Computed values

crystal & space group & experiment & theory & remark & result \\
\hline
Al1 Au4 In2 Sn3 & P3m1, no. 156 & - & DFT-r2SCAN & - & spectral reflectance R(λ) at 450 nm 73 %; spectral reflectance R(λ) at 550 nm 76 %; spectral reflectance R(λ) at 633 nm 75 %; spectral reflectance R(λ) at 650 nm 74 % \\
Cr4 Ga1 & I4/m, no. 87 & - & MACE-MPA-0 (machine-learned potential) & - & Voigt–Reuss–Hill shear modulus 110.3 GPa; Young's modulus E in the Hill approximation 271.0 GPa; elastic modulus C$_{11}$ 297.4 GPa; elastic modulus C$_{12}$ 90.80 GPa; elastic modulus C$_{13}$ 101.1 GPa; elastic modulus C$_{33}$ 320.2 GPa \\
B4 Fe1 U1 & Pbam, no. 55 & - & DFT-r2SCAN & - & heat of formation -0.50 eV/atom \\
Se8 Te3 W1 & R$\bar{3}$m, no. 166 & - & DFT (LDA) & - & average DOS within approximately ±0.4 eV of the Fermi level 0.376 states/eV per atom \\
O6 Pb2 Ru1 Sr1 & R$\bar{3}$, no. 148 & - & SevenNet-l3i5 (machine-learned potential) & - & lowest zone-center optical phonon frequency (negative if imaginary) 67.95 cm^-1 \\
Pd1 Sr1 Zn1 & Pnma, no. 62 & - & DFT-r2SCAN & - & plasma frequency ω$_p$ 4.19 eV; √⟨v_F²⟩ 6.38 ×10⁵ m/s; product of electrical resistivity ρ and carrier mean free path λ 18.8 ×10⁻¹⁶ Ω m²; lowest free-carrier plasma energy 3.87 eV; maximum plasma energy ħω_p 4.65 eV; ρλ along the most favorable axis 15.5 ×10⁻¹⁶ Ω m² \\
Ba$_2$CmMoO$_6$ & P$\bar{1}$, no. 2 & - & r²SCAN+U & - & effective electron mass at 3° to the [110] direction 0.62 mₑ; m$_e$* at 16° from the ab-plane normal 1.6 mₑ; effective electron mass at 17° to the [1$\bar{1}$0] direction 1.9 mₑ \\
Fe3 Mn1 Pd12 & P4/mmm, no. 123 & - & DFT-r2SCAN & - & magnetization 0.92 T; electron spin polarisation at ε$_F$ -45 % \\
In4 Mg6 Sr1 & P$\bar{6}$m2, no. 187 & - & DFT-r2SCAN & - & spectral extent of optical hyperbolicity 0.00 eV; mean imaginary dielectric constant ε₂ due to interband transitions at wavelengths of 800 to 2500 nm 49 \\
amorphous Ta-La-Hf-Bi-O (cation ratio Ta:La:Hf:Bi = 65:17:10:8) & - & - & r²SCAN+rVV10 & a learned potential made the glass & density 7.782 g/cc; elastic modulus 84.338 GPa; average cation coordination 6.027; average bond length d$_{avg}$ 2.128 Å; formation energy per atom (E$_{form}$) -3.133 eV/atom \\
CsCl-type TlI & Pm-3m & TlI (Cmcm): band gap = 2.8 eV & r²SCAN+rVV10 & - & calculated direct gap E$_g$^dir 2.34 eV; calculated E$_g$ (with SOC) 0.98 eV \\
Ge1 I6 Mn2 & P$\bar{3}$1m, no. 162 & - & r²SCAN+U+rVV10 & - & basal-plane hole effective mass 2.1 mₑ; hole effective mass along the c axis 1.1 mₑ \\